First-principles data

With SCAN, we obtain for monoclinic NbTe2 (space group C2/m, no. 12) (+2.25% uniaxial strain along [010]) a N(E) within ~0.2 eV of E_F of 0.401 states/eV per atom. Calculations on α-WC (-0.75% biaxial strain in the (11-20) plane) with MS-PBEl yield a N(E) within ~0.2 eV of E_F of 0.142 states/eV per atom, an E_strained − E_unstrained of 3.337 meV atom⁻¹ and a direction-averaged in-plane stress σ_ip (positive for tension) of -6.680 GPa.